formula & symmetry & method & remark & result \\
\hline
Li4VI6F & Cm & r2SCAN+U+rVV10 & - & total spin moment 0.00 μB per formula unit \\
Sr2CaPtSbTe2 & P63/mmc & r²SCAN & - & net moment per formula unit 0.00 μB \\
BiAlMo$_2$Nb$_4$ & Pmmm & r²SCAN & - & magnetic moment per formula unit 0.00 μB \\
Fe$_3$VTa$_2$ & P6$_3$/mmc & r²SCAN & doubtful; other calculations of this phase find no net moment & magnetic moment 4.95 μB per formula unit \\